Simulation summary

* a-Hf₀.₈Ba₀.₂O₁.₈: r²SCAN+rVV10 (remark: a learned potential made the glass) cv (harmonic, 500 K) 0.317 kJ/(kg K), cv (harmonic, 600 K) 0.326 kJ/(kg K)
* amorphous Si76Mg24 oxide: r²SCAN+rVV10 (remark: a learned potential made the glass) cv (harmonic, 100 K) 0.272 kJ/(kg K), cv (harmonic, 150 K) 0.433 kJ/(kg K), cv (harmonic, 200 K) 0.566 kJ/(kg K), cv (harmonic, 250 K) 0.676 kJ/(kg K), cv (harmonic, 300 K) 0.766 kJ/(kg K), cv (harmonic, 400 K) 0.902 kJ/(kg K)
* a-Te₀.₃₂Ge₀.₃₁Se₀.₃Sb₀.₀₇: r²SCAN+rVV10 (remark: a learned potential made the glass) cv (harmonic, 500 K) 0.257 kJ/(kg K), cv (harmonic, 600 K) 0.258 kJ/(kg K)
* a-Te₀.₅₈Sb₀.₂₄As₀.₁Se₀.₀₈: r²SCAN+rVV10 (remark: a learned potential made the glass) cv (harmonic, 500 K) 0.211 kJ/(kg K), cv (harmonic, 600 K) 0.212 kJ/(kg K)
* a-Ti₀.₆₂Bi₀.₁₇Te₀.₂₁O₁.₉₂: r²SCAN+rVV10 (remark: a learned potential made the glass) cv (harmonic, 500 K) 0.530 kJ/(kg K), cv (harmonic, 600 K) 0.548 kJ/(kg K)
* amorphous Ge50Si14Se21Te15: r²SCAN+rVV10 (remark: a learned potential made the glass) cv (harmonic, 500 K) 0.319 kJ/(kg K), cv (harmonic, 600 K) 0.322 kJ/(kg K)
* a-Ge₀.₅Se₀.₂₄Te₀.₁₇S₀.₀₉: r²SCAN+rVV10 (remark: a learned potential made the glass) cv (harmonic, 100 K) 0.219 kJ/(kg K), cv (harmonic, 150 K) 0.260 kJ/(kg K), cv (harmonic, 200 K) 0.280 kJ/(kg K), cv (harmonic, 250 K) 0.291 kJ/(kg K), cv (harmonic, 300 K) 0.297 kJ/(kg K), cv (harmonic, 400 K) 0.303 kJ/(kg K)
* amorphous Zr₀.₆₆Ta₀.₃₄ alloy: DFT (r2SCAN) (remark: a learned potential made the glass; some cells are partly ordered) cv (harmonic, 500 K) 0.202 kJ/(kg K), cv (harmonic, 600 K) 0.203 kJ/(kg K)
* amorphous silicon calcium oxynitride (Ca/(Si+Ca) = 0.12, N/(N+O) = 0.51): r²SCAN+rVV10 (remark: a learned potential made the glass) cv (harmonic, 500 K) 0.943 kJ/(kg K), cv (harmonic, 600 K) 1.01 kJ/(kg K)
* amorphous Hf78Mg22 oxide: r²SCAN+rVV10 (remark: a learned potential made the glass) cv (harmonic, 100 K) 0.123 kJ/(kg K), cv (harmonic, 150 K) 0.187 kJ/(kg K), cv (harmonic, 200 K) 0.238 kJ/(kg K), cv (harmonic, 250 K) 0.276 kJ/(kg K), cv (harmonic, 300 K) 0.304 kJ/(kg K), cv (harmonic, 400 K) 0.339 kJ/(kg K)
* a-Se₀.₄₅Sb₀.₁₉Ge₀.₁₈Te₀.₁₈: r²SCAN+rVV10 (remark: a learned potential made the glass) cv (harmonic, 100 K) 0.195 kJ/(kg K), cv (harmonic, 150 K) 0.226 kJ/(kg K), cv (harmonic, 200 K) 0.241 kJ/(kg K), cv (harmonic, 250 K) 0.248 kJ/(kg K), cv (harmonic, 300 K) 0.253 kJ/(kg K), cv (harmonic, 400 K) 0.257 kJ/(kg K)
* a-Hf₀.₇₆Al₀.₁₉Nb₀.₀₅O₁.₉₃: r²SCAN+rVV10 (remark: a learned potential made the glass) cv (harmonic, 100 K) 0.123 kJ/(kg K), cv (harmonic, 150 K) 0.186 kJ/(kg K), cv (harmonic, 200 K) 0.237 kJ/(kg K), cv (harmonic, 250 K) 0.276 kJ/(kg K), cv (harmonic, 300 K) 0.305 kJ/(kg K), cv (harmonic, 400 K) 0.343 kJ/(kg K)
* a-Si₀.₇Ge₀.₂Sr₀.₁O₁.₉: r²SCAN+rVV10 (remark: a learned potential made the glass) cv (harmonic, 100 K) 0.243 kJ/(kg K), cv (harmonic, 150 K) 0.366 kJ/(kg K), cv (harmonic, 200 K) 0.467 kJ/(kg K), cv (harmonic, 250 K) 0.550 kJ/(kg K), cv (harmonic, 300 K) 0.620 kJ/(kg K), cv (harmonic, 400 K) 0.724 kJ/(kg K)
* amorphous Sn49Zn26Al18In7 oxide: r²SCAN+rVV10 (remark: a learned potential made the glass) cv (harmonic, 500 K) 0.508 kJ/(kg K), cv (harmonic, 600 K) 0.526 kJ/(kg K)
* a-Te₀.₆₃Sb₀.₃₇: r²SCAN+rVV10 (remark: a learned potential made the glass) cv (harmonic, 100 K) 0.170 kJ/(kg K), cv (harmonic, 150 K) 0.185 kJ/(kg K), cv (harmonic, 200 K) 0.190 kJ/(kg K), cv (harmonic, 250 K) 0.193 kJ/(kg K), cv (harmonic, 300 K) 0.195 kJ/(kg K), cv (harmonic, 400 K) 0.197 kJ/(kg K)
* a-Zr₀.₇₆Al₀.₂₄O₁.₈₈: r²SCAN+rVV10 (remark: a learned potential made the glass) cv (harmonic, 500 K) 0.597 kJ/(kg K), cv (harmonic, 600 K) 0.619 kJ/(kg K)
* amorphous hafnium yttrium aluminum lanthanum oxynitride (Y/(Hf+Y+Al+La) = 0.2, Al/(Hf+Y+Al+La) = 0.17, La/(Hf+Y+Al+La) = 0.15, N/(N+O) = 0.5): r²SCAN+rVV10 (remark: a learned potential made the glass) cv (harmonic, 500 K) 0.356 kJ/(kg K), cv (harmonic, 600 K) 0.368 kJ/(kg K)
* a-Zr₀.₅₄La₀.₃₈Ba₀.₀₈O₁.₇₃: r²SCAN+rVV10 (remark: a learned potential made the glass) cv (harmonic, 100 K) 0.176 kJ/(kg K), cv (harmonic, 150 K) 0.258 kJ/(kg K), cv (harmonic, 200 K) 0.318 kJ/(kg K), cv (harmonic, 250 K) 0.360 kJ/(kg K), cv (harmonic, 300 K) 0.389 kJ/(kg K), cv (harmonic, 400 K) 0.424 kJ/(kg K)
* amorphous Zr₀.₅₅Al₀.₂₇Ni₀.₁₈ alloy: DFT (r2SCAN) (remark: a learned potential made the glass) cv (harmonic, 500 K) 0.357 kJ/(kg K), cv (harmonic, 600 K) 0.360 kJ/(kg K)
* amorphous Co₀.₈₄Hf₀.₁₆ alloy: DFT (r2SCAN) (remark: a learned potential made the glass; some cells are partly ordered) cv (harmonic, 100 K) 0.190 kJ/(kg K), cv (harmonic, 150 K) 0.247 kJ/(kg K), cv (harmonic, 200 K) 0.275 kJ/(kg K), cv (harmonic, 250 K) 0.289 kJ/(kg K), cv (harmonic, 300 K) 0.298 kJ/(kg K), cv (harmonic, 400 K) 0.307 kJ/(kg K)
* amorphous As30Ge11Si11Te48: r²SCAN+rVV10 (remark: a learned potential made the glass) cv (harmonic, 100 K) 0.186 kJ/(kg K), cv (harmonic, 150 K) 0.218 kJ/(kg K), cv (harmonic, 200 K) 0.235 kJ/(kg K), cv (harmonic, 250 K) 0.244 kJ/(kg K), cv (harmonic, 300 K) 0.249 kJ/(kg K), cv (harmonic, 400 K) 0.255 kJ/(kg K)
* a-Ti₀.₃₉Si₀.₃₇Hf₀.₂₄O₂: r²SCAN+rVV10 (remark: a learned potential made the glass) cv (harmonic, 500 K) 0.607 kJ/(kg K), cv (harmonic, 600 K) 0.637 kJ/(kg K)
* a-Hf₀.₆₅Nb₀.₃₅O₂.₁₇: r²SCAN+rVV10 (remark: a learned potential made the glass) cv (harmonic, 500 K) 0.383 kJ/(kg K), cv (harmonic, 600 K) 0.396 kJ/(kg K)
* amorphous In54Zn46 oxide: r²SCAN+rVV10 (remark: a learned potential made the glass) cv (harmonic, 500 K) 0.462 kJ/(kg K), cv (harmonic, 600 K) 0.474 kJ/(kg K)
* amorphous Co₀.₆₆Hf₀.₁₆Nb₀.₁₁Ta₀.₀₇ alloy: DFT (r2SCAN) (remark: a learned potential made the glass; some cells are partly ordered) cv (harmonic, 500 K) 0.270 kJ/(kg K), cv (harmonic, 600 K) 0.272 kJ/(kg K)
* amorphous Si25Sb10As7Se58: r²SCAN+rVV10 (remark: a learned potential made the glass) cv (harmonic, 500 K) 0.342 kJ/(kg K), cv (harmonic, 600 K) 0.346 kJ/(kg K)
* amorphous Fe₀.₆₂B₀.₃₃W₀.₀₅ alloy: DFT (r2SCAN) (remark: a learned potential made the glass) cv (harmonic, 100 K) 0.197 kJ/(kg K), cv (harmonic, 150 K) 0.293 kJ/(kg K), cv (harmonic, 200 K) 0.357 kJ/(kg K), cv (harmonic, 250 K) 0.400 kJ/(kg K), cv (harmonic, 300 K) 0.430 kJ/(kg K), cv (harmonic, 400 K) 0.465 kJ/(kg K)
* amorphous Ti83Al17 oxide: r²SCAN+rVV10 (remark: a learned potential made the glass) cv (harmonic, 500 K) 0.844 kJ/(kg K), cv (harmonic, 600 K) 0.878 kJ/(kg K)
* a-Sn₀.₅₂Zn₀.₂₈Ge₀.₂O₁.₇₂: r²SCAN+rVV10 (remark: a learned potential made the glass) cv (harmonic, 100 K) 0.177 kJ/(kg K), cv (harmonic, 150 K) 0.263 kJ/(kg K), cv (harmonic, 200 K) 0.329 kJ/(kg K), cv (harmonic, 250 K) 0.380 kJ/(kg K), cv (harmonic, 300 K) 0.417 kJ/(kg K), cv (harmonic, 400 K) 0.466 kJ/(kg K)
* amorphous silicon boron oxynitride (B/(Si+B) = 0.21, N/(N+O) = 0.24): r²SCAN+rVV10 (remark: a learned potential made the glass; the cells have voids) cv (harmonic, 100 K) 0.247 kJ/(kg K), cv (harmonic, 150 K) 0.400 kJ/(kg K), cv (harmonic, 200 K) 0.533 kJ/(kg K), cv (harmonic, 250 K) 0.648 kJ/(kg K), cv (harmonic, 300 K) 0.747 kJ/(kg K), cv (harmonic, 400 K) 0.901 kJ/(kg K)
* a-Ta₀.₄₇Lu₀.₂₇Hf₀.₂₆O₂.₁: r²SCAN+rVV10 (remark: a learned potential made the glass) cv (harmonic, 100 K) 0.122 kJ/(kg K), cv (harmonic, 150 K) 0.177 kJ/(kg K), cv (harmonic, 200 K) 0.219 kJ/(kg K), cv (harmonic, 250 K) 0.251 kJ/(kg K), cv (harmonic, 300 K) 0.275 kJ/(kg K), cv (harmonic, 400 K) 0.306 kJ/(kg K)
* amorphous Ni₀.₅Al₀.₂₉B₀.₁₂Si₀.₀₉ alloy: DFT (r2SCAN) (remark: a learned potential made the glass; some cells are partly ordered) cv (harmonic, 100 K) 0.258 kJ/(kg K), cv (harmonic, 150 K) 0.375 kJ/(kg K), cv (harmonic, 200 K) 0.447 kJ/(kg K), cv (harmonic, 250 K) 0.493 kJ/(kg K), cv (harmonic, 300 K) 0.522 kJ/(kg K), cv (harmonic, 400 K) 0.556 kJ/(kg K)